DFT results

r2SCAN run on Ca1 La2 Y1 (R3̄m) finished: cell volume (hexagonal axes, Z = 3) = 455.8 Å³
optB88-vdW run on Pb2GeSiP4 (I-4) finished: unit cell volume = 377.6 Å³, number of atoms in the cell = 16
PBE run on Cs1 Gd1 Te3 Zn1 (Cmcm) finished: conventional cell volume = 916.8 Å³, number of formula units Z = 4, volume per atom = 38.20 Å³
r2SCAN run on Ca2 Ga1 O6 Sb1 (C2/m) finished: cell volume = 230.1 Å³, number of atoms in the cell = 20, volume per atom = 11.50 Å³